DFT results

Q: What does DFT-r2SCAN give for tin lead oxide (Sn3PbO8) (No. 6)?
A: The unit-cell volume (12 atoms) is 145.3 Å³.

Q: What does DFT (LDA) give for indium gallium aluminum oxide (In2GaAlO6) (No. 8)?
A: The unit-cell volume is 228.7 Å³ and the number of formula units Z is 2.

Task: estimate the DFT-PBEsol result for aluminum hafnium oxide (Al2HfO5) (No. 63).
Answer: unit-cell volume (Z = 4) 352.1 Å³ and volume per atom 11.00 Å³

Task: estimate the r2SCAN+D4 result for GeSi2As (No. 164).
Answer: unit-cell volume 177.3 Å³, number of atoms in the cell 8 and volume per atom 22.16 Å³

Task: estimate the DFT-r2SCAN result for lithium iron vanadium oxide (LiFeVO4) (No. 74).
Answer: unit-cell volume 280.0 Å³, number of formula units Z 4 and volume per atom 10.00 Å³

Task: estimate the PET-OMat-S (machine-learned potential) result for scandium gallium nitride (Sc6Ga2N) (No. 225).
Answer: unit-cell volume 686.1 Å³ and number of atoms in the cell 36

Task: estimate the r2SCAN+rVV10 result for mercury beryllium telluride (Hg2BeTe3) (No. 36).
Answer: unit-cell volume (Z = 4) 717.8 Å³

Task: estimate the MEAM (force field) result for L12 FeNi3 (Pm-3m).
Answer: unit-cell volume 44.88 Å³, number of atoms in the cell 4 and volume per atom 11.22 Å³

Q: What does r2SCAN+rVV10 give for cadmium bismuth phosphide (CdBiP) (No. 5)?
A: The unit-cell volume is 327.0 Å³ and the number of atoms in the cell is 12.

Q: What does r2SCAN+rVV10 give for platinum rhodium selenide (Pt3Rh6Se16) (No. 10)?
A: The unit-cell volume (Z = 1) is 500.3 Å³.

Task: estimate the DFT-r2SCAN result for zirconium nickel phosphide (ZrNiP) (No. 194).
Answer: unit-cell volume (6 atoms) 88.32 Å³

Task: estimate the r2SCAN+rVV10 result for cesium tin bismuth phosphide (Cs5SnBi2P) (No. 14).
Answer: unit-cell volume (Z = 4) 1598 Å³

Task: estimate the DFT-r2SCAN result for Y3IrAu2In3 intermetallic (No. 189).
Answer: unit-cell volume 201.1 Å³, number of atoms in the cell 9 and volume per atom 22.34 Å³

Q: What does DFT-r2SCAN give for Ta3N2 (P-31m)?
A: The unit-cell volume (80 atoms) is 981.6 Å³ and the volume per atom is 12.27 Å³.

Q: What does r2SCAN-L give for scandium silver vanadium oxide (ScAgV2O7) (No. 5)?
A: The unit-cell volume (Z = 2) is 302.9 Å³.

Q: What does PBE+D3(BJ) give for lithium indium selenide (LiInSe2) (No. 156)?
A: The unit-cell volume (4 atoms) is 101.9 Å³.

Task: estimate the r2SCAN+D4 result for BiSbI2 (No. 12).
Answer: unit-cell volume (Z = 8) 1292 Å³

Q: What does r2SCAN+D3(BJ) give for Ca2GeP2 (No. 36)?
A: The unit-cell volume (20 atoms) is 439.9 Å³ and the volume per atom is 22.00 Å³.

Task: estimate the DFT-r2SCAN result for NiCu2Al3 intermetallic (No. 160).
Answer: unit-cell volume (hexagonal axes) 245.7 Å³ and number of formula units Z 3

Task: estimate the DFT-r2SCAN result for Sc3Se2S2 (No. 166).
Answer: unit-cell volume (hexagonal axes) 458.6 Å³ and number of atoms in the cell 21

Task: estimate the DFT-r2SCAN result for gadolinium yttrium copper telluride (GdYCu2Te4) (No. 66).
Answer: unit-cell volume 939.5 Å³, number of atoms in the cell 32 and volume per atom 29.36 Å³

Q: What does r2SCAN+rVV10 give for CuLaBaSe2S (No. 63)?
A: The unit-cell volume (Z = 4) is 629.8 Å³.

Q: What does DFT-PBEsol give for Pd2SBr2 (I41/amd)?
A: The unit-cell volume (Z = 4) is 574.8 Å³.

Q: What does DFT-r2SCAN give for Lu2Ir2Al intermetallic (No. 71)?
A: The unit-cell volume (Z = 2) is 191.5 Å³ and the volume per atom is 19.15 Å³.